When Fe3O4F2 (space group C2/m) is calculated with r2SCAN+U, the energy above hull is 97 meV/atom and the density is 4.68 g/cm³. We ran r2SCAN+U+rVV10 on VYKBr6 (space group P-31c) and found that its energy above hull is 30 meV/atom and its density is 3.68 g/cm³.